Simulation summary

## Mg2Zn3S4Se (R3m)
DFT-LDA results
unit cell volume (hexagonal axes): 622.6 Å³
number of formula units Z: 3

## B2NSb (P3m1)
DFT (PBE) results
unit-cell volume (4 atoms): 48.74 Å³

## Ni3HgSnS2 (R-3m)
DFT (r2SCAN) results
conventional cell volume (hexagonal axes, Z = 3): 341.2 Å³
volume per atom: 16.25 Å³

## Ga2NP (P3m1)
PBE+D3 results
unit cell volume (Z = 1): 63.23 Å³
volume per atom: 15.81 Å³